First-principles data

Q: What does DFT (r2SCAN) give for LiCaAu2 (Fm-3m, no. 225)?
A: The mass per unit volume is 9.01 g/cc, the energy above the convex hull of competing phases is 48 meV atom⁻¹, the cohesive energy per atom is 3.27 eV per atom and the density of states at the Fermi level is 0.33 per eV per atom.

Q: What does hybrid DFT (HSE06) give for ZnCl2 (zinc chloride) (I-42d, no. 122)?
A: The theoretical band gap Eg is 5.49 eV.

Task: estimate the optB88-vdW result for a 2D form of Ge2SSe (Pmc21, no. 26) (1-layer slab).
Answer: energy of cleavage 0.53 J m-2

Task: estimate the DFT (r2SCAN) result for Nb2N (diniobium nitride) (Pnnm, no. 58).
Answer: line resistivity at 8 nm linewidth and 300 K (square cross-section, r2SCAN) 26.9 uOhm cm